DFT results

Within r2SCAN+rVV10, a film of bcc Ta(110) on orthorhombic MgB7(010) (remark: this method failed a lab check: work of separation) is found to have a work of separation of 2.69 J/m².

a film of tetragonal NbTe4(100) on monoclinic HfO2(11-1) was studied in r2SCAN+rVV10 (remark: this method failed a lab check: work of separation), where its work of separation equals 0.444 J/m².

a film of orthorhombic TlAgTe(101) on monoclinic HfZrO4(102) [ferroelectric hafnia (210)] was studied in r2SCAN+rVV10, where its work of separation equals 0.90 J/m², its shortest distance across equals 2.46 Å and its interface dipole equals -0.08 eV.

Within r2SCAN+rVV10, a film of hexagonal TlInS2(0001) on hexagonal ZnO(0001)A is found to have a work of separation of 0.595 J/m², a shortest distance across of 2.58 Å and an interface dipole of 0.577 eV.

Fm-3m LuS(100) on P4/nmm TmOI(001) was studied in r2SCAN+rVV10 (remark: this method failed a lab check: work of separation), where its work of separation equals 0.59 J/m².

the Cr(110)–PtSi(011) interface was studied in r2SCAN+rVV10 (remark: this method failed its lab check), where its work of separation equals 3.38 J/m², its work of adhesion (at most twice the metal's surface energy) equals 3.38 J/m² and its contact angle equals 85 degrees.

Pm-3n V3Sn(110) on P4mm BaTiO3(110) was studied in r2SCAN+rVV10 (remark: this method failed a lab check: work of separation), where its work of separation equals 2.58 J/m².

R-3c Zr3O(10-11) on P4/nmm Ba2OTe(001) was studied in r2SCAN+rVV10 (remark: this method failed a lab check: work of separation), where its work of separation equals 1.09 J/m².